DFT results

Q: What does HSE06 give for F(O)–V(O) in A-La₂O₃?
A: The charge-state transition level (2−/−) referenced to the VBM is 4.91 eV and the charge-state transition level (2−/−) under the CBM is 0.40 eV.

Task: estimate the HSE06 result for the point defect Siᵢ in orthorhombic La₄SiO₈ (space group Pnma, orthorhombic) (remark: further charges may be stable).
Answer: charge-state transition level (2+/4+) referenced to the VBM 3.26 eV, charge-state transition level (2+/4+) under the CBM 2.44 eV, charge-state transition level (0/2+) referenced to the VBM 4.02 eV and charge-state transition level (0/2+) under the CBM 1.68 eV

Q: What does r²SCAN with HSE06 band edges give for the point defect Al(Ge) in monoclinic CdGeAsP (space group Cc, monoclinic)?
A: The charge-state transition level (−/0) referenced to the VBM is 0.01 eV and the charge-state transition level (−/0) under the CBM is 1.01 eV.

Task: estimate the HSE06 result for the point defect Tiᵢ in monoclinic RbTi₂Br₉ (space group P2/c, monoclinic) (remark: further charges may be stable).
Answer: charge-state transition level (2+/3+) referenced to the VBM 0.78 eV, charge-state transition level (2+/3+) under the CBM 1.91 eV, charge-state transition level (+/2+) referenced to the VBM 1.25 eV, charge-state transition level (+/2+) under the CBM 1.44 eV, charge-state transition level (0/+) referenced to the VBM 1.69 eV and charge-state transition level (0/+) under the CBM 1.01 eV